## zinc-blende magnesium selenide, +2.25% biaxial strain in the (111) plane
PET-MAD-S 1.6 (machine-learned potential) results
V/N: 27.1 Å³/atom

## Gd3Si2 (P4/mbm)
DFT-r2SCAN results
V/N: 24.4 Å³/atom

## Na5AgCl6 (C2/m)
DFT-r2SCAN results
V/N: 21.9 Å³/atom

## BaCuBiS$_{3}$ (P2$_{1}$/m, monoclinic)
DFT-PBEsol results
V/N: 24.4 Å³/atom